{"formula": "Hf4CN3", "sg": "Pm-3m", "xc": "PBE", "unit cell volume (8 atoms) [Å³]": 95.66, "volume per atom [Å³]": 11.96}
{"formula": "PbSnS2", "sg": "Pmc21", "xc": "rVV10", "unit cell volume [Å³]": 212.2, "number of atoms in the cell": 8}
{"formula": "rock-salt LaSe", "sg": "Fm-3m", "xc": "PBEsol", "unit cell volume [Å³]": 218.2, "number of atoms in the cell": 8}
{"formula": "Ca2PtAuN", "sg": "P4/mmm", "xc": "r2SCAN+rVV10", "unit cell volume [Å³]": 94.51, "number of formula units Z": 1, "volume per atom [Å³]": 18.90}
{"formula": "BeGa2Br4", "sg": "P212121", "xc": "r2SCAN+rVV10", "unit cell volume (28 atoms) [Å³]": 756.6}
{"formula": "MgAg2SnTe4", "sg": "Fmm2", "xc": "r2SCAN", "unit cell volume [Å³]": 1075, "number of formula units Z": 4, "volume per atom [Å³]": 33.60}
{"formula": "Zr3Sb", "sg": "Pm-3m", "xc": "BEEF-vdW", "unit cell volume [Å³]": 88.88, "number of atoms in the cell": 4}
{"formula": "Cs2MoCl5", "sg": "P4/mmm", "xc": "PBEsol", "remark": "not the ground state", "unit cell volume (Z = 1) [Å³]": 265.5}